Simulation summary

Y₃ZnS₂ (Immm)
functional: DFT (r2SCAN)
remark: metallic, and in good metals electrons carry most of the heat
B/G: 1.66
compressional wave velocity: 5.42 km/s
shear sound velocity: 3.13 km/s
mean acoustic wave velocity: 3.48 km/s
Debye temperature T_D: 368 K
minimum phonon thermal conductivity: 0.82 W/m-K

Li₃Sr₃La₅O₁₂ (Pm)
functional: HSE06, of the electrons alone, at long wavelengths
birefringence Δn: 0.043
n: 1.975

Hf₃Zr₃CuSb₂ (P6̄2m)
functional: DFT (r2SCAN)
remark: metallic, and in good metals electrons carry most of the heat
B/G: 1.71
compressional wave velocity: 4.78 km/s
shear sound velocity: 2.74 km/s
mean acoustic wave velocity: 3.04 km/s
Debye temperature T_D: 327 K
minimum phonon thermal conductivity: 0.75 W/m-K

Zr₂VGa₂ (P4/mbm)
functional: DFT (r2SCAN)
zirconium 4d density of states at the Fermi energy per eV per zirconium atom: 0.39
vanadium 3d density of states at the Fermi energy per eV per vanadium atom: 0.33
gallium 4s density of states at the Fermi energy per eV per gallium atom: 0.003
gallium 4p density of states at the Fermi energy per eV per gallium atom: 0.10

BaCaCdSe₃ (Cmcm)
functional: hybrid DFT (HSE06)
calculated band gap: 2.74 eV

Ca2Pd4GaSn3 (P-4m2)
functional: DFT (r2SCAN)
maximum ρλ over the transport axes: 21.9 ×10⁻¹⁶ Ω m²

Pu₂Mo₃Si₄ (P2₁/c)
functional: DFT (r2SCAN)
heat of formation: -0.56 eV/atom

c-indium sesquioxide, Mg-Ti pair (Mg_In–Ti_In)
functional: hybrid DFT (HSE06)
magnetic moment (q = +1): 1 μB
magnetic moment (q = 0): 0 μB